DFT results

| crystal | space group | functional | remark | result |
|---|---|---|---|---|
| VNiRhGa | I4̄m2 | r2SCAN+SOC | - | magnetic polarization J (spin only) 0.23 T |
| Ni₁₅PtGe₄ | P4/mmm | DFT-r2SCAN | the magnetic order is undecided | magnetic moment 0.21 μB per atom |